Computed values

MgZn3STe3 [No. 25]
functional: r2SCAN
cell volume V: 218.0 Å³
number of formula units Z: 1

PtCu6Ga [No. 187]
functional: PBEsol
volume of the conventional unit cell (Z = 1): 97.92 Å³

Rh2PtGe4 [No. 12]
functional: r2SCAN
unit-cell volume (Z = 2): 229.9 Å³
volume per atom: 16.42 Å³

BaSr2Sn3O9 [No. 164]
functional: MACE-MPA-0 (machine-learned potential)
volume of the conventional unit cell: 212.1 Å³
number of atoms in the cell: 15

Sr2MnZnO2S2 [No. 8]
functional: PBEsol
unit cell volume (Z = 2): 299.5 Å³

VNbSe4 [No. 14]
functional: PET-OMat-S (machine-learned potential)
cell volume V (12 atoms): 253.9 Å³
volume per atom: 21.16 Å³

SiO2 [No. 155]
functional: non-SCC DFTB (tight binding)
volume of the unit cell (hexagonal axes, 27 atoms): 408.3 Å³

Mg4TeS3 [Cm]
functional: PET-OMAD-S (machine-learned potential)
unit cell volume: 398.5 Å³
number of atoms in the cell: 16
volume per atom: 24.91 Å³

SrMn2P2 [P-3m1]
functional: HSE06
remark: doubtful: it relaxed to a cell whose proportions differ from the given one's by over 8%
unit cell volume: 113.0 Å³
number of atoms in the cell: 5

SrPd5 [P6/mmm]
functional: PET-OMAD-S (machine-learned potential)
unit cell volume (6 atoms): 108.5 Å³

Ca2YPt [No. 62]
functional: PBE
cell volume V (Z = 4): 479.4 Å³

TiMoN2 [No. 149]
functional: optB88-vdW
unit cell volume: 118.8 Å³
number of formula units Z: 3
volume per atom: 9.904 Å³

Y2Zn3Al [No. 44]
functional: r2SCAN
unit-cell volume (12 atoms): 251.6 Å³

TiSi [No. 123]
functional: PBEsol
volume of the conventional unit cell (Z = 1): 28.09 Å³
volume per atom: 14.04 Å³

SnSiO4 [C2221]
functional: PBEsol
volume of the conventional unit cell: 391.8 Å³
number of formula units Z: 4

V4FeS4 [No. 87]
functional: r2SCAN
cell volume (18 atoms): 250.8 Å³